* NdMgPt [P-62m]: DFT-r2SCAN (remark: 4f moments left out) magnetic moment 0.00 μB/formula unit
* rhodium manganese selenide RhMnSe4 [P-1]: rev-vdW-DF2 (remark: another spin order may be lower) total magnetic moment per formula unit 2.68 μB
* KLiLa5MoTc4O18 [P1]: DFT-HSE06 net moment per formula unit 3.0 μB
* Ce2AsCl2I [P4mm]: DFT-HSE06 (remark: another spin order may be lower) total spin moment 1.92 μB/formula unit
* intermetallic LaMnTiSn2 [I-4m2]: DFT (LDA) (remark: doubtful; another spin order may be lower) magnetic moment per formula unit 1.69 μB
* Cd6SnO8 [Fm-3m]: DFT-r2SCAN magnetic moment per formula unit 0.00 μB
* Cu3(P2O7)2 [P-1]: DFT-r2SCAN total magnetic moment 1.00 μB/formula unit
* intermetallic VCr3Al [Cm]: DFT-r2SCAN total spin moment 0.00 μB/formula unit
* Zn13InAsS13 [R3]: r2SCANh net moment 0.00 μB per formula unit
* rubidium potassium copper chloride RbK2Cu2Cl7 [I4/mmm]: r2SCAN+rVV10 net magnetic moment 0.00 μB per formula unit
* Pb2CoZnO2Se2 [P3m1]: DFT-r2SCAN (remark: not the ground state) magnetic moment 3.00 μB per formula unit
* potassium platinum silicide KPt2Si [P-3m1]: DFT-r2SCAN total magnetic moment per formula unit 0.00 μB
* Ca2Au3Zn14 [R3m]: DFT-r2SCAN total spin moment 0.00 μB/formula unit
* intermetallic LiTcAl2 [Fm-3m]: DFT-r2SCAN total spin moment 0.00 μB/formula unit
* InGeO [P21/m]: DFT-r2SCAN net moment per formula unit 0.00 μB
* intermetallic CaLa2Bi2 [P4/mbm]: DFT-r2SCAN magnetic moment 0.00 μB per formula unit